Computed values

DFT (r2SCAN) predicts that SnRuMg2 [P63/mmc] has a Bader partial charge averaged over Mg sites of 1.51 e, a Bader partial charge averaged over Ru sites of -2.54 e and a Bader partial charge averaged over Sn sites of -0.47 e.
r2SCAN+rVV10 predicts that C11H11NOS2 [P-1] has a Bader partial charge averaged over C sites of 0.11 e, a Bader partial charge averaged over H sites of 0.09 e, a Bader partial charge averaged over O sites of -1.17 e, a Bader partial charge averaged over N sites of -1.33 e and a Bader partial charge averaged over S sites of 0.12 e.